| compound | symmetry | method | remark | magnetic moment per formula unit [μB] |
|---|---|---|---|---|
| Y2Fe3GeSi | No. 51 | DFT-PBE | another spin order may be lower | 4.25 |
| Bi2NiS5 | No. 2 | r2SCAN+rVV10 | - | 0.43 |
| TiRuTe | No. 216 | DFT (r2SCAN) | - | 0.00 |
| ZnAlON | No. 29 | r2SCANh | - | 0.00 |
| RbMnRhCl6 | P312 | r2SCAN+U+rVV10 | - | 5.00 |
| Ti6CoIr | No. 200 | DFT-PBE | - | 0.00 |
| K2Pb2O3 | No. 155 | DFT (r2SCAN) | - | 0.00 |
| K6Ca4Mn10Sn3Sb7 | P4mm | DFT-PBEsol | - | 0.00 |
| Fe2Ga | No. 164 | LDA+SOC | - | 4.36 |
| Ba2P | No. 227 | r2SCAN+rVV10 | - | 0.00 |
| CaLa2TiO6 | No. 14 | DFT (r2SCAN) | - | 0.00 |
| ZrCo2Al | Fm-3m | DFT-PBEsol | other calculations of this phase find no net moment | 0.98 |
| SnVPt2Se8 | No. 10 | DFT (LDA) | another spin order may be lower | 1.21 |
| AgPdF4 | No. 12 | DFT (r2SCAN) | - | 0.00 |
| YbCuGe | No. 194 | BEEF-vdW | - | 0.00 |
| Li3Co2Pt7Ga4 | P4/nmm | DFT-PBEsol | the magnetic order is undecided | 0.00 |
| cubic perovskite TlNiF3 | No. 221 | DFT (r2SCAN) | not the ground state | 2.0 |
| MoNi3Cu4 | No. 115 | AM05 | another spin order may be lower | 0.66 |
| NiCo2Pt | P4/mmm | DFT (r2SCAN) | - | 5.12 |
| MnFeB8 | P2/m | revPBE | - | 0.48 |
| V2Pd2Ag | Cmcm | DFT-PBE | - | 0.00 |
| Sr5Np5O18 | No. 2 | r2SCAN+U | - | 9.00 |
| SrMgPdGa | No. 160 | DFT (r2SCAN) | - | 0.19 |
| K2TiO2Te | Cmcm | r2SCAN+rVV10 | - | 0.00 |